Simulation summary

hybrid DFT (HSE06) predicts that the (111) surface of BiInO3 (C2/c) (ending in half a plane of O over Bi, from the bulk band edges) has a surface ionisation energy of 6.5 eV. DFT (r2SCAN) gives the pseudo-scheelite CsO4Re(011) surface (Cs termination above O, from the bulk band edges) a surface ionisation energy of 6.9 eV.